DFT results

Q: What does r²SCAN give for θ-TaN (space group P-6m2)?
A: The unit cell volume is 21.54 Å³ and the number of formula units Z is 1.

Task: estimate the revPBE result for In6AlSb5As2 (space group R3m).
Answer: unit cell volume (hexagonal axes, Z = 3) 1463 Å³

Q: What does MACE-MPA-0 (machine-learned potential) give for NiPd (space group R-3m)?
A: The unit cell volume (hexagonal axes, 6 atoms) is 80.31 Å³.

Task: estimate the GGA-PBE result for intermetallic CoCuAl (space group #156).
Answer: unit cell volume (3 atoms) 37.49 Å³